Simulation summary

Ti2ScB6 (R-3m) was studied in r2SCAN, where its energy of formation equals -1.04 eV per atom. Ba3Ge2Sb2 (Immm) was studied in r2SCAN+rVV10, where its energy of formation equals -0.85 eV per atom. GaAg2GeS4 (I-4) was studied in r2SCAN, where its energy of formation equals -0.36 eV per atom. Within r2SCAN+rVV10, SnPtS3 (Pnma) is found to have an energy of formation of -0.44 eV per atom.